crystal  space group  method  result
HfNbCN  P4/mmm  MS2  volume of the conventional unit cell 45.86 Å³; number of atoms in the cell 4
Kr  Im-3m  PBEsol+D3(BJ)  volume of the conventional unit cell 93.61 Å³; number of atoms in the cell 2
NbSi2C2Sn  P3m1  PET-OMat-S (machine-learned potential)  volume of the conventional unit cell (Z = 1) 90.85 Å³
Sc2CoNbO6  C2/m  SevenNet-l3i5 (machine-learned potential)  volume of the conventional unit cell 250.1 Å³; number of formula units Z 2
Cu3AsTe4  Pmn21  DFT-r2SCAN  volume of the conventional unit cell 423.1 Å³; number of atoms in the cell 16
TaAlB4  P6/mmm  DFT-r2SCAN  volume of the conventional unit cell (6 atoms) 52.80 Å³
Cu2Ga4Bi  I4/mmm  DFT-PBEsol  volume of the conventional unit cell 488.9 Å³; number of formula units Z 4
WCo4Al5  P4/mmm  PET-OMat-S (machine-learned potential)  volume of the conventional unit cell 123.5 Å³; number of atoms in the cell 10
Cd2InBiO6  R3  PBE0+SOC  volume of the conventional unit cell (hexagonal axes, Z = 3) 395.2 Å³
AcOsAl4Si2  P4/mmm  DFT-r2SCAN  volume of the conventional unit cell 152.0 Å³; number of formula units Z 1
MnCr2VTe6  P-31m  DFT-r2SCAN  volume of the conventional unit cell 252.7 Å³; number of formula units Z 1
VTa2NbC4  P4/mmm  DFT-PBEsol  volume of the conventional unit cell (8 atoms) 84.09 Å³; volume per atom 10.51 Å³